PbSn3Se4 (Cmmm), neutral Pb vacancy, 32-atom cell, from the pure elements | DFT-LDA (remark: doubtful: it includes the strain energy of another functional's geometry) | ΔEf: 1.81 eV
triclinic Ba3Ge2B6O16 (P-1), neutral missing oxygen atom, Wyckoff 2i, x = 0.29, y = 0.96, z = 0.68, oxygen-rich growth | r2SCAN meta-GGA | ΔEf: 3.94 eV
monoclinic Ti8C2N3 (C2/m), neutral missing nitrogen atom (site 2 of 2), pure-element reservoirs, 26-atom supercell | DFT (PBEsol) | ΔEf: 4.91 eV
trigonal GdPdIn (P31m), neutral missing indium atom, pure-element reservoirs, 27-atom supercell | DFT (PBEsol) | ΔEf: 2.18 eV
La4RhO7 (C2/m), neutral La interstitial, 36-atom cell, from the pure elements | HSE06 hybrid DFT (remark: doubtful: it includes the strain energy of another functional's geometry) | ΔEf: -2.88 eV
cubic VRu2Zn (Fm-3m), neutral missing ruthenium atom, pure-element reservoirs, 32-atom supercell | r2SCAN meta-GGA | ΔEf: 1.90 eV
hexagonal AgCuO2 (P63/mmc), neutral interstitial hydrogen, pure-element reservoirs, 32-atom supercell | r2SCAN meta-GGA (remark: doubtful: the run may have ended in a false, metastable or unconverged electronic or spin state) | ΔEf: -0.27 eV
tetragonal Ca2ScPt7P3 (I-4m2), neutral scandium on the platinum site (site 2 of 4), pure-element reservoirs, 26-atom supercell | r2SCAN+D3(BJ)-ATM (remark: doubtful: it includes the strain energy of another functional's geometry) | ΔEf: 0.64 eV
triclinic In6AlAs5Sb2 (P1), neutral indium self-interstitial, pure-element reservoirs, 28-atom supercell | BEEF-vdW (remark: doubtful: it includes the strain energy of another functional's geometry) | ΔEf: 2.76 eV
hexagonal IrZnIn2 (P63/mmc), neutral iridium on the indium site, pure-element reservoirs, 32-atom supercell | AM05 (remark: doubtful: it includes the strain energy of another functional's geometry) | ΔEf: 0.55 eV
tetragonal ScRhCuSi2 (I-4m2), neutral silicon on the copper site, pure-element reservoirs, 25-atom supercell | r2SCAN+rVV10 | ΔEf: 0.26 eV
tetragonal LaRhPdGa2 (P4/nmm), neutral missing rhodium atom, pure-element reservoirs, 30-atom supercell | PET-OMat-S (machine-learned potential) | ΔEf: 1.61 eV